With r2SCAN+rVV10, we obtain for Gd₄Te₇ in P2, No. 3 (temperature: 300) a four-phonon scattering fraction for heat-carrying modes at room temperature from the Boltzmann transport equation with r2SCAN of 7.0 % and a thermal-conductivity-weighted median phonon mean free path at room temperature from r2SCAN BTE calculations of 14.2 nm. Calculations on MnTiO₃-I (temperature: 300) with DFT-r2SCAN yield a four-phonon scattering fraction for heat-carrying modes at room temperature from the Boltzmann transport equation with r2SCAN of 5.9 % and a thermal-conductivity-weighted median phonon mean free path at room temperature from r2SCAN BTE calculations of 44.1 nm. With DFT-r2SCAN, we obtain for SrHg₂F₈ in I-4, No. 82 (temperature: 300) a four-phonon scattering fraction for heat-carrying modes at room temperature from the Boltzmann transport equation with r2SCAN of 16.1 % and a thermal-conductivity-weighted median phonon mean free path at room temperature from r2SCAN BTE calculations of 3.0 nm.